DFT results

[N12] Ge3STe2 (space group Cm): unit cell volume = 299.5 Å³, number of atoms in the cell = 12
[r²SCAN+rVV10] F8Ge2Sn (space group #14): unit cell volume (Z = 2) = 304.0 Å³, volume per atom = 13.82 Å³
[r2SCAN] Ca3MgIn (space group Cmcm): unit cell volume (20 atoms) = 637.0 Å³
[BEEF-vdW] AgMgZn2 (space group #139): unit cell volume (8 atoms) = 139.1 Å³
[r2SCAN] NiPtSn2 (space group #187): unit cell volume (8 atoms) = 149.0 Å³, volume per atom = 18.62 Å³
[PET-MAD-S 1.6 (machine-learned potential)] CdS2SeZn2 (space group #44): unit cell volume = 268.8 Å³, number of formula units Z = 2
[LDA] IrNiRu2 (space group #10): unit cell volume = 50.77 Å³, number of formula units Z = 1
[PBEsol] Al3NPSb (space group #8): unit cell volume = 220.4 Å³, number of atoms in the cell = 12
[r2SCAN] Ga2ZrO5 (space group C2/c): unit cell volume = 353.0 Å³, number of atoms in the cell = 32
[r2SCAN] IrO6Sr2Zr (space group #12): unit cell volume (Z = 2) = 261.1 Å³
[PET-OMat-S (machine-learned potential)] CoHf3NiSi4 (space group #8): unit cell volume (18 atoms) = 271.7 Å³
[r2SCAN] Rb2Se2O5 (space group P1): unit cell volume = 190.1 Å³, number of atoms in the cell = 9
[GFN1-xTB (tight binding)] SiSn (space group #40): unit cell volume = 426.2 Å³, number of atoms in the cell = 16
[PET-MAD-S 1.6 (machine-learned potential)] CN7Zr8 (space group #12): unit cell volume (32 atoms) = 392.9 Å³
[r²SCAN+rVV10] Al2Cu2SSe3 (space group #5): unit cell volume = 328.3 Å³, number of atoms in the cell = 16, volume per atom = 20.52 Å³
[PBE+D3(BJ)] AuI4Li (space group #14): unit cell volume = 383.2 Å³, number of formula units Z = 2, volume per atom = 31.93 Å³
[HSE12s] ClK2N2 (space group #12): unit cell volume = 240.1 Å³, number of formula units Z = 2
[r2SCAN] AlZrN2 (space group R-3m): unit cell volume (hexagonal axes, 12 atoms) = 123.0 Å³
[PET-OMat-S (machine-learned potential)] ScIn2AlN4 (space group C2): unit cell volume = 371.5 Å³, number of formula units Z = 4
[HSE06] Br5IIn2K2 (space group #1): unit cell volume = 388.9 Å³, number of atoms in the cell = 10, volume per atom = 38.89 Å³
[PET-OMat-S (machine-learned potential)] As2Ga3InP2 (space group #25): unit cell volume = 189.0 Å³, number of formula units Z = 1, volume per atom = 23.63 Å³
[PET-MAD-S 1.6 (machine-learned potential)] Ta2Ti3Nb4 (space group Fmmm): unit cell volume (Z = 4) = 642.0 Å³
[r2SCAN] Ba2HfIrO6 (space group #225): unit cell volume (Z = 4) = 547.2 Å³
[r2SCAN] Al3Cu2PtRh2 (space group #35): unit cell volume = 215.0 Å³, number of atoms in the cell = 16
[PBEsol] Cs2H2S (space group #139): unit cell volume (Z = 2) = 255.9 Å³
[PBEsol] TiWRu2 (space group P4/mmm): unit cell volume = 57.25 Å³, number of formula units Z = 1
[r²SCAN+U] Ca2O4V (space group #14): unit cell volume (28 atoms) = 369.6 Å³
[PBEsol] NaSb2Se4Tl (space group #12): unit cell volume (Z = 2) = 424.2 Å³
[r²SCAN+U] Li3Ni3O8Ti (space group #12): unit cell volume (30 atoms) = 276.0 Å³
[r²SCAN+rVV10] Cl3La3O6Re (space group #176): unit cell volume (Z = 2) = 414.7 Å³
[HSE06] Ag2GeS2Se (space group #36): unit cell volume = 572.6 Å³, number of atoms in the cell = 24
[PET-MAD-S 1.6 (machine-learned potential)] C6Ta3V7 (space group #189): unit cell volume (16 atoms) = 166.7 Å³, volume per atom = 10.42 Å³